First-principles data

Calculations on S2 Te1 Zn3 (I-4m2, no. 119) with hybrid DFT (HSE06) yield a total magnetization of 0.00 μB per formula unit.
Calculations on Ge1 O2 Sn1 (C2, no. 5) with vdW-DF3-opt2 yield a total magnetization of 0.00 μB per formula unit.
Calculations on Cu2 O4 Zn3 (Pc, no. 7) with DFT (r2SCAN) yield a total magnetization of 0.00 μB per formula unit.
With rev-vdW-DF2, we obtain for Hf1 Pt1 S6 V1 (P312, no. 149) (remark: another spin order may be lower) a total magnetization of 1.00 μB per formula unit.
With r²SCAN+rVV10, we obtain for Cs2 Hg1 Si1 Te4 (C2/c, no. 15) a total magnetization of 0.00 μB per formula unit.
Calculations on La5 Si1 Te4 (I4/m, no. 87) with r²SCAN+rVV10 yield a total magnetization of 0.00 μB per formula unit.
With vdW-DF-C09, we obtain for Co8 Ta1 Ti2 W1 (P3m1, no. 156) (remark: another spin order may be lower) a total magnetization of 3.45 μB per formula unit.
Calculations on Li1 S3 Sc2 (P-3m1, no. 164) with DFT (r2SCAN) yield a total magnetization of 0.00 μB per formula unit.
Calculations on Na2Ti2As2O (I4/mmm) with revPBE+D3 (remark: in its own antiferromagnetic order) yield a total magnetization of 0.00 μB per formula unit.
With r²SCAN+U, we obtain for BiMnTaO6 (P-31c) a total magnetization of 0.00 μB per formula unit.
With DFT-PBEsol, we obtain for B1 C1 Ta1 V1 (Cmcm, no. 63) a total magnetization of 0.00 μB per formula unit.
Calculations on B1 Na1 O5 Te1 (C2, no. 5) with DFT (r2SCAN) yield a total magnetization of 0.00 μB per formula unit.
With r²SCAN+rVV10, we obtain for trirutile Fe2TeO6 a total magnetization of 0.00 μB per formula unit.
With r²SCAN+rVV10, we obtain for Ag6 Ca1 Ge2 (P-3m1, no. 164) a total magnetization of 0.00 μB per formula unit.
With DFT (r2SCAN), we obtain for Ti2WC3 (P-3m1) a total magnetization of 0.00 μB per formula unit.
Calculations on La2 N3 V1 (Immm, no. 71) with DFT (r2SCAN) yield a total magnetization of 0.00 μB per formula unit.
Calculations on Ru3Si (Fm-3m) with DFT (r2SCAN) yield a total magnetization of 3.05 μB per formula unit.
With DFT (r2SCAN), we obtain for Al1 Ge1 Nd1 O6 Sr1 (C2/c, no. 15) (remark: 4f moments left out) a total magnetization of 0.00 μB per formula unit.
With revPBE, we obtain for pyrite-type CoSe2 a total magnetization of 0.94 μB per formula unit.
Calculations on matlockite-type BaIF (P4/nmm, no. 129) with HSEsol yield a total magnetization of 0.00 μB per formula unit.
Calculations on Ge1 N6 Ti2 W1 (R-3m, no. 166) with DFT (r2SCAN) yield a total magnetization of 0.00 μB per formula unit.
With DFT (r2SCAN), we obtain for Co1 Cu1 (R-3m, no. 166) (remark: other calculations of this phase find no net moment) a total magnetization of 1.77 μB per formula unit.
With WC, we obtain for Co3 Mn1 (P-6m2, no. 187) (remark: doubtful) a total magnetization of 2.62 μB per formula unit.
With r²SCAN+rVV10, we obtain for Sc2Ni2Sn (P4/mbm) a total magnetization of 0.00 μB per formula unit.
Calculations on Mn2 O5 P1 (Pnnm, no. 58) with r²SCAN+U yield a total magnetization of 0.00 μB per formula unit.
Calculations on Li2NiTa2O7 (Cmcm) with DFT (r2SCAN) yield a total magnetization of 0.00 μB per formula unit.
Calculations on As1 Ge8 Sn1 (R-3m, no. 166) with r²SCAN+rVV10 yield a total magnetization of 0.00 μB per formula unit.
With vdW-DF-C09, we obtain for Mn1 Se1 (Cmc21, no. 36) a total magnetization of 0.00 μB per formula unit.
Calculations on In1 Ir1 O4 (P21/c, no. 14) with r²SCANh yield a total magnetization of 0.00 μB per formula unit.
With hybrid DFT (HSE06), we obtain for Li3 Np1 S4 (Fmmm, no. 69) (remark: another spin order may be lower) a total magnetization of 2.0 μB per formula unit.
With DFT (r2SCAN), we obtain for YScO3 (P63cm) a total magnetization of 0.00 μB per formula unit.
Calculations on Co2Ag2AlAs (P3m1) with DFT-PBEsol (remark: doubtful) yield a total magnetization of 0.00 μB per formula unit.